{"compound": "Fr₄PtO₄", "space_group": "No. 87", "method": "r2SCAN+rVV10", "first-neighbor distance r(Pt–O) [Å]": 1.95, "first-neighbor distance r(Fr–O) [Å]": 2.88}
{"compound": "ScAlWO6", "space_group": "P-31c", "system": "at 600 K", "method": "DFT-r2SCAN", "median heat-carrier MFP [nm]": 16, "κ-weighted median phonon speed [km/s]": 3.2, "median phonon lifetime (heat-carrying modes) [ps]": 3.6}
{"compound": "LaYS₂F₂", "space_group": "No. 99", "system": "hole transport", "method": "r2SCAN + SOC", "(S²σ/τ)_max at T = 300 K subject to abs(S) ≥ 100 μV/K [×10¹⁰ W/(m K² s)]": 13}
{"compound": "SbO₂IF₈", "space_group": "No. 14", "system": "8 GPa", "method": "r2SCAN+D3(BJ)", "wavenumber of the lowest-lying optical phonon at the Brillouin zone centre (negative if imaginary) [cm-1]": 71.11}
{"compound": "Fe₁₄InSn", "space_group": "No. 123", "method": "DFT-r2SCAN", "magnetization M [Bohr magnetons per atom]": 2.38}
{"compound": "FeNi₉Cu₂", "space_group": "No. 123", "method": "DFT-r2SCAN", "⟨q_Bader⟩(Fe) [e]": 0.53, "⟨q_Bader⟩(Ni) [e]": -0.07, "⟨q_Bader⟩(Cu) [e]": 0.04}
{"compound": "VFe₂Rh", "space_group": "No. 123", "method": "DFT-r2SCAN", "shear modulus of elasticity [GPa]": 54.2, "E-modulus [GPa]": 148, "Poisson's ratio (μ)": 0.36, "density [g/cm3]": 8.60, "bulk modulus [GPa]": 179, "universal elastic anisotropy index": 2.6}
{"compound": "Pt₂CuAl₃", "space_group": "No. 65", "method": "DFT-PBEsol", "formation energy from the elements [eV per atom]": -0.74}
{"compound": "monolayer BiOBr on HfSiS", "method": "r2SCAN+rVV10 with HSE06 band edges", "remark": "this method failed a lab check: a barrier's change between two contacts, against spectra", "hole injection barrier [eV]": 3.15}
{"compound": "Y₅Rh₂Ge", "space_group": "No. 140", "method": "DFT-r2SCAN", "mean Y Bader volume [Å³]": 18.3, "mean Rh Bader volume [Å³]": 31.1, "mean Ge Bader volume [Å³]": 37.9}
{"compound": "F-43m BN(110) on P42/mnm RuO2(100)", "method": "r2SCAN+rVV10", "remark": "this method missed its lab check", "bulk static εr of the film material along the surface normal": 6.94, "electronic contribution to the film material's bulk dielectric constant along the normal": 4.47}
{"compound": "InSiO₃", "space_group": "No. 162", "method": "DFT-r2SCAN", "average longitudinal optical (LO) phonon energy [meV]": 76}
{"compound": "TaRhGe", "space_group": "No. 62", "method": "r2SCAN + SOC", "remark": "The undoped crystal's own electrons and holes change the coefficient by 10 μV/K or more up to 10²¹ per cm³ at 300 K, up to 10²¹ at 600 K and up to 10²¹ at 900 K, and the second set's often at heavier doping and lower temperature too. Those values hang on the overlap, and on giving electrons and holes the same relaxation time. HSE06 gives these bands no gap", "intrinsic Seebeck coefficient along the c axis at 300 K [μV/K]": 15, "intrinsic Seebeck coefficient along the c axis at 600 K [μV/K]": 5, "intrinsic Seebeck coefficient along the c axis at 900 K [μV/K]": -5}
{"compound": "Zr₃Fe₂Cu", "system": "(110)-cut slab, thickness: approx. 9 Å", "method": "DFT-PBEsol", "E_vac − EF [eV]": 4.03}
{"compound": "RbSeH", "space_group": "No. 11", "method": "r2SCAN+rVV10 shifted to the HSE06 gap", "direct-transition absorption onset at α = 1 × 10⁴ cm⁻¹ [eV]": 3.72, "calculated absorption threshold measured from the band-gap energy [eV]": 0.03, "direct-transition absorption onset at α = 10 × 10⁴ cm⁻¹ [eV]": 4.66, "linear absorption coefficient (direct transitions, 589 nm) [per μm]": 0.00, "ideal solar cell efficiency η (thickness L = 0.5 μm, direct absorption) [%]": 0.5}
{"compound": "HgZnSeI₂", "space_group": "No. 8", "method": "DFT-HSE06", "calculated minimum direct band gap [eV]": 2.25, "calculated energy gap including spin-orbit interaction [eV]": 2.02}
{"compound": "Ga(100)/ZnF₂(100) interface", "method": "r2SCAN+rVV10", "shortest interatomic distance across the interface [Å]": 2.46, "interfacial dipole energy [eV]": -0.33}
{"compound": "FePdBr₄", "space_group": "No. 82", "method": "r2SCAN+U+rVV10", "average on-site plus induced spin moment μs per Fe [μ_B]": 4}
{"compound": "Tl₂ZnSnCl₆", "space_group": "No. 1", "method": "DFT-HSE06", "calculated band gap Eg [eV]": 3.80}
{"compound": "Sr₂CoScO₅", "space_group": "No. 4", "method": "DFT-HSE06", "magnitude of the largest Co magnetic moment within atomic spheres [μ_B]": 2.81, "magnitude of the largest O magnetic moment within atomic spheres [μ_B]": 0.31}
{"compound": "NbC(100)/YAg(100) interface", "method": "r2SCAN+rVV10", "shortest interatomic distance across the interface [Å]": 2.47, "contact potential Vc [eV]": 0.382}
{"compound": "C₄H₁₀TeS₂Br₄", "space_group": "No. 1", "method": "r2SCAN+rVV10", "effective electron mass at 6° to the a direction [mₑ]": 1.4, "electron effective mass along a direction 15° from the reciprocal axis c* [mₑ]": 7.4, "me* at 17° from b [mₑ]": 22}
{"compound": "Lu₅Ge₃O", "space_group": "No. 140", "method": "DFT-r2SCAN", "worst-axis ρ0λ [×10⁻¹⁶ Ω m²]": 63.2, "spin polarization P of the electric current [%]": 43}
{"compound": "Zr₅Mn₄Au", "space_group": "No. 123", "method": "DFT-r2SCAN", "volume scaling exponent of the magnetic moment": 0.84, "bulk modulus [GPa]": 90.9}